First-principles data

At the r2SCAN meta-GGA level, trigonal AuBiGe in P3m1, trigonal shows a cell volume (Z = 1) of 72.17 Å³.
According to revPBE+D3, orthorhombic aluminum oxychloride in Pmmn, orthorhombic has a cell volume of 88.68 Å³ and a number of atoms in the cell of 6.
According to r2SCAN meta-GGA, hexagonal Ca2MgRh3 in P63/mmc, hexagonal has a cell volume (12 atoms) of 222.0 Å³ and a volume per atom of 18.50 Å³.
At the HSEsol level, monoclinic Be4Mg3Na2Sc2Se14Zn3 in Pm, monoclinic shows a cell volume of 580.2 Å³ and a number of formula units Z of 1.